With r2SCAN, we obtain for monoclinic monostrontium ruthenate (SrRuO3) [P21/m, No. 11] an elastic modulus c11 of 175 GPa, an elastic modulus c12 of 75.7 GPa, an elastic modulus c13 of 97.0 GPa, an elastic modulus c22 of 324 GPa, an elastic modulus c23 of 89.0 GPa and an elastic modulus c33 of 241 GPa.
Calculations on SrGe(AsO4)2 [C2/m] with r2SCAN yield a main component Vzz of the EFG tensor at Sr of -8.87 ×10²¹ V/m², an EFG asymmetry parameter η at the Sr site of 0.31, a size of the Sr NMR quadrupolar coupling CQ of 65.4 MHz, a highest Sr NQR frequency of 10.8 MHz, a main component Vzz of the EFG tensor at Ge of -4.35 ×10²¹ V/m² and an EFG asymmetry parameter η at the Ge site of 0.21.
Calculations on Y3Ru2In [P4/mmm] with r2SCAN yield an average volume per atom of 21.9 Å^3/atom.
With r2SCAN+D4, we obtain for monoclinic TaTeSe [C2/m, No. 12] a rigidity modulus of 25 GPa and a Young's modulus of 62 GPa.
With r2SCAN, we obtain for tetragonal TbMn2Ge2 [I4/mmm, No. 139] a mean Bader charge on terbium atoms of 1.59 e, a mean Bader charge on manganese atoms of 0.40 e and a mean Bader charge on germanium atoms of -1.20 e.
Calculations on Sc10Ge4N3 [I4/mmm] with r2SCAN yield an elastic modulus c11 of 243 GPa, an elastic modulus c12 of 47.2 GPa, an elastic modulus c13 of 53.7 GPa, an elastic modulus c33 of 222 GPa, an elastic modulus c44 of 59.8 GPa and an elastic modulus c66 of 74.2 GPa.
Calculations on orthorhombic Ca2BiO2(AsO4) [Cmc21, No. 36] with r2SCAN0 yield a formation energy of -2.30 eV atom⁻¹.
Calculations on AuPS2 [Pm] with r2SCAN and r2SCAN+rVV10 (remark: signs depend on the cell's orientation) yield a linear electro-optic coefficient r51 of -0.36 pm/V, a linear electro-optic coefficient r33 of -0.29 pm/V, a linear electro-optic coefficient r21 of -0.29 pm/V and a linear electro-optic coefficient r13 of 0.05 pm/V.